Simulation summary

simmonsite (Na2LiAlF6) by r2SCAN+rVV10 -> unit cell volume (Z = 2) 203.6 Å³, volume per atom 10.18 Å³
Ba2CaZn [Cmm2] by r²SCAN -> volume of the conventional unit cell (Z = 2) 345.2 Å³
B1 ZrC by BLYP -> volume of the conventional unit cell 107.9 Å³, number of formula units Z 4
LaFeGa5 [P4/mmm] by HSE06 (remark: not the ground state; doubtful) -> unit-cell volume 129.9 Å³, number of atoms in the cell 7
cubic In4Sn4Bi3Sb [P-43m] by HSE06 -> cell volume V (Z = 1) 401.3 Å³, volume per atom 33.44 Å³
rock-salt ScN [Fm-3m] by revTPSS -> unit cell volume 91.12 Å³, number of formula units Z 4
B11 TiAg [P4/nmm] by MACE-MPA-0 (machine-learned potential) -> conventional cell volume 70.39 Å³, number of atoms in the cell 4
trigonal Hf6PtSn [P-3] by r²SCAN -> unit-cell volume (24 atoms) 490.2 Å³
orthorhombic WNiPt [Pmmn] by r²SCAN -> unit cell volume 164.8 Å³, number of atoms in the cell 12
tetragonal KB3O5 [P-421m] by r2SCAN+rVV10 -> cell volume V 194.6 Å³, number of atoms in the cell 18
tetragonal MgAlNS [P4/mmm] by LDA -> cell volume V 49.21 Å³, number of formula units Z 1
monoclinic Li3RuO4 [P2/c] by r²SCAN -> unit cell volume 141.9 Å³, number of formula units Z 2
Co3NiMn4 [Im-3m] by GGA-PBEsol -> conventional cell volume 180.9 Å³, number of formula units Z 2
rhombohedral CdZnAsI [R3m] by PBE+D3(BJ) -> conventional cell volume (hexagonal axes, Z = 3) 365.8 Å³, volume per atom 30.48 Å³
monoclinic CdInGaSe2Te2 [C2] by r2SCAN+D4 -> conventional cell volume (14 atoms) 432.5 Å³
tetragonal TaNb2Si2 [P4/mbm] by r2SCAN+D3(BJ)-ATM -> cell volume (10 atoms) 156.3 Å³, volume per atom 15.63 Å³
monoclinic Ge2SbTe2Se [Pm] by optB88-vdW -> volume of the unit cell (Z = 2) 371.0 Å³
tetragonal ZnAl2SnAs4 [I-42m] by GGA-PBEsol -> volume of the conventional unit cell (Z = 2) 382.1 Å³, volume per atom 23.88 Å³
tetragonal RhNiZn2 [P4/mmm] by SOGGA -> cell volume V (Z = 1) 49.24 Å³
tetragonal SnPb [I-4m2] by PBEsol+SOC -> unit cell volume (Z = 2) 117.0 Å³
Y2CoGa [Amm2] by r²SCAN -> volume of the unit cell (8 atoms) 178.2 Å³
KMnP [P4/nmm] by GGA-PBE -> volume of the conventional unit cell 166.7 Å³, number of atoms in the cell 6
tetragonal CuAlSnSe4 [I-4] by HSEsol -> cell volume V 341.7 Å³, number of atoms in the cell 14, volume per atom 24.41 Å³
orthorhombic FrTl4Br5 [Immm] by r2SCAN+rVV10 -> unit cell volume 771.2 Å³, number of atoms in the cell 20
rhombohedral Pt2Au3 [R-3m] by r²SCAN -> volume of the unit cell (hexagonal axes) 247.7 Å³, number of formula units Z 3
monoclinic ordered InP0.375As0.625 [Pm] by PET-OMat-S+D3(BJ) (machine-learned potential) -> volume of the conventional unit cell 438.7 Å³, number of atoms in the cell 16
GeMoO4 [C2/m] by r2SCAN+U -> volume of the conventional unit cell (24 atoms) 249.1 Å³
orthorhombic ordered K1.75Na0.25O [Imm2] by MACE-MPA-0 (machine-learned potential) -> unit cell volume (24 atoms) 610.2 Å³, volume per atom 25.43 Å³
beta-cristobalite SiO2 [I-42d] by PET-OMAD-S (machine-learned potential) -> unit cell volume (Z = 4) 182.9 Å³
Li3Be2(PO4)F4 [P-4] by r²SCAN -> cell volume (14 atoms) 141.0 Å³
tetragonal Hf3ZrO8 [P4/mmm] by GGA-PBE -> cell volume V 132.8 Å³, number of formula units Z 1
rock-salt LaAs [Fm-3m] by PBE+D4 -> cell volume V (Z = 4) 232.1 Å³